Calculated properties

According to HSE06, Al1 Be1 Li1 O3 (R3m) has a calculated minimum direct energy gap of 8.81 eV. According to HSE06, N1 Sb1 Se2 Th1 (P4/nmm) has a calculated minimum direct energy gap of 0.14 eV and a bandgap calculated with spin–orbit coupling (SOC) of 0.00 eV.